Computed values

## orthorhombic LaLuO₃, migration of the oxygen vacancy, ion charge: -2, path: the easiest that leads in all three directions
r2SCAN on a learned potential's paths results
energy barrier for 3D migration: 0.57 eV

## BaLaCuTiO₆ [Pmma]
r2SCAN meta-GGA results
E_above_hull: 25 meV per atom
atomisation energy per atom: 5.97 eV per atom
crystallographic density Dx: 6.65 g cm⁻³

## TlCd(NO2)3 [R3]
r2SCAN meta-GGA results
remark: signs depend on the cell's orientation
d33 (SHG): -8.29 pm/V
d31 (SHG): -2.72 pm/V
d11 (SHG): -1.46 pm/V
d22 (SHG): 0.16 pm/V

## Ba₅Ge₄ [C2/m]
r2SCAN meta-GGA results
C11: 37.8 GPa
C12: 25.9 GPa
C13: 17.1 GPa
C22: 64.4 GPa
C23: 18.6 GPa
C33: 47.4 GPa